Computed values

Crystal & Space group & System & Theory & Remark & Result & measured \\
\hline
Pb5SeS4 & C2/m & - & r²SCAN+rVV10 shifted to the HSE06 gap & - & refractive index at 589 nm (at 17° from c) 4.67; refractive index at 589 nm (along b) 4.67; refractive index at 589 nm (at 12° from a) 4.68 & - \\
W & Im-3m & C migration by the interstitial mechanism, bcc & DFT (r2SCAN) & - & migration barrier (in all three dimensions) 1.65 eV & - \\
I$_3$O$_9$Tb & P2$_1$/c, #14 & - & DFT (r2SCAN) & 4f levels left out & energy above hull 0.0 meV/atom; density 5.74 g/cm³; formation energy with spin-orbit coupling -1.054 eV/atom & I3O9Tb (phase not stated): density 5.75 g/cm³ (calculated X-ray density), formation enthalpy -1364 kJ/mol (298.15 K) \\
cubic scandium nitride & - & - & hybrid DFT (HSE06) & - & theoretical least direct gap 1.99 eV & smallest direct gap 2.1 eV (rock-salt) \\
Au$_2$Cd$_2$CuInY$_3$ & Amm2, #38 & - & DFT (r2SCAN) & - & permittivity at 633 nm (ε1) -5.3; permittivity at 633 nm (ε2) 20 & - \\
Sr-Ni-Rh-Sn compound SrNiRhSn$_2$ & P4/nmm, #129 & - & DFT (r2SCAN) & - & mean Bader basin volume (Sr) 18.6 Å³; mean Bader basin volume (Ni) 18.4 Å³; mean Bader basin volume (Rh) 22.1 Å³; mean Bader basin volume (Sn) 23.6 Å³ & - \\
cubic spinel zinc gallate & - & +1.5% biaxial strain in the (001) plane & DFT (r2SCAN) & - & volume 10.5 Å³ per atom & - \\
BaSiP2O8 & C2/m & at 1.5 GPa & MACE-MPA-0 (machine-learned potential) & - & volume 12.8 Å³ per atom & - \\